r2SCAN+rVV10, harmonic run on monoclinic Ag₂HgGeTeS₃ (space group Cm) finished: root-mean-square displacement of Ag along one axis at 298 K by r2SCAN with dispersion forces = 0.2044 Å